## Ba$_{3}$Pb$_{5}$S$_{8}$ [R3m]
r2SCAN+rVV10 results
unit cell volume (hexagonal axes, Z = 3): 1385 Å³
volume per atom: 28.85 Å³

## Na$_{2}$Li$_{2}$Ca$_{4}$SbAsP$_{2}$ [Pm]
PBEsol results
unit cell volume: 309.1 Å³
number of formula units Z: 1
volume per atom: 25.76 Å³

## Ru$_{2}$SiO$_{7}$ [P222$_{1}$]
r2SCAN+rVV10 results
unit cell volume: 447.2 Å³
number of atoms in the cell: 40

## Ti$_{3}$NbAs$_{5}$ [Cm]
r2SCAN+rVV10 results
unit cell volume (144 atoms): 2553 Å³